Calculated properties

[r²SCAN] Zn₂Ge (space group Fm3̄m, #225): closest Zn–Ge contact distance = 2.58 Å
[r²SCAN] Ba₂RhNpS₆ (space group C2/m, #12): calculated E_g^dir = 0.50 eV, calculated band gap in the presence of spin-orbit coupling = 0.43 eV
[r²SCAN] Pd₈In₂P (space group Immm, #71): Pd 4d PDOS per atom integrated over occupied states = 9.3, palladium 4d band centre (filled states only, Fermi level at zero) = -2.85 eV, In 5s PDOS per atom integrated over occupied states = 1.1, indium 5s band centre (filled states only, Fermi level at zero) = -6.23 eV, In 5p PDOS per atom integrated over occupied states = 2.0, indium 5p band centre (filled states only, Fermi level at zero) = -3.54 eV
[r²SCAN] Zr₆MnSe₂ (space group P6̄2m, #189): 450 nm reflectance = 53 %, 550 nm reflectance = 57 %, 633 nm reflectance = 57 %, 650 nm reflectance = 57 %
[r²SCAN] YInTeO₆ (space group P3̄1c, #163): bulk elastic modulus = 148 GPa
[r2SCAN+rVV10] monolayer PdSe₂ in contact with Cr(110) (remark: the sheet didn't stay whole): unrelaxed interfacial cleavage energy = 5.043 J m-2, interfacial separation d_int = 1.922 Å, work function Φ of the contact = 5.120 eV, vacuum level (VL) shift due to the added sheet = 0.163 eV
[PBEsol] TiIrCoAl (space group F-43m), at 12 GPa: avg. Fermi velocity v_F = 3.254 10⁵ m/s, highest spin magnetic moment among all atomic sites = 0.885 μB
[r²SCAN] CsMg₄Pb₂ (space group R3̄m, #166): product of resistivity and electron mean free path along the least favourable axis = 360 ×10⁻¹⁶ Ω m²
[r²SCAN] Fe₄Rh₅Au (space group P4/mmm, #123): bare plasma frequency ω_pl = 5.02 eV, square root of the mean-square Fermi velocity = 5.42 ×10⁵ m/s, bulk resistivity × electron mean free path = 14.7 ×10⁻¹⁶ Ω m², minimum unscreened plasma frequency = 4.21 eV, plasma frequency along the direction where it is highest = 5.38 eV, ρ_0λ along the best axis = 11.9 ×10⁻¹⁶ Ω m²
[r2SCAN+rVV10] K₂H₂Po (space group C2/c, #15): mean net atomic charge of K from Bader analysis = 0.77 e, mean net atomic charge of H from Bader analysis = -0.04 e, mean net atomic charge of Po from Bader analysis = -1.47 e
[r²SCAN] NbPt5Zn (space group P4/mmm): closest Pt–Zn contact distance = 2.56 Å, closest Nb–Pt contact distance = 2.77 Å, shortest Pt–Pt distance = 2.77 Å
[r²SCAN] Ba₂AgZn₃Sn₄ (space group P4̄m2, #115) (remark: metallic, and in good metals electrons carry most of the heat): Pugh ratio (K/G) = 2.09, longitudinal sound velocity v_L = 3.52 km/s, S-wave velocity V_S = 1.90 km/s, average sound velocity = 2.13 km/s, Debye characteristic temperature = 214 K, minimum phonon thermal conductivity = 0.47 W/(m·K)
[r²SCAN] IrPTe (space group Pbca): u_rms(Ir) along a at 298 K = 0.050 Å, rms vibrational amplitude of Ir in the b direction at 298 K = 0.051 Å, rms thermal displacement of Ir atoms parallel to c at 298 K = 0.053 Å, u_rms(P) along a at 298 K = 0.058 Å, rms vibrational amplitude of P in the b direction at 298 K = 0.059 Å, rms thermal displacement of P atoms parallel to c at 298 K = 0.061 Å
[r2SCAN+rVV10, corrected for spin-orbit coupling] CePt2 (space group Fd-3m): ΔE_f = -1.08 eV atom⁻¹
[PBEsol+U] Ba5V5O14 (space group C2/m) (remark: has imaginary modes; without LO-TO splitting): highest optical phonon frequency at Γ = 850 cm⁻¹
[Meep, on r2SCAN] Hf₂Te (space group P6₃/mmc, #194): extinction ratio of the wire grid at 365 nm = 37.7 dB, TM transmittance of the wire-grid polarizer at 365 nm = 64 %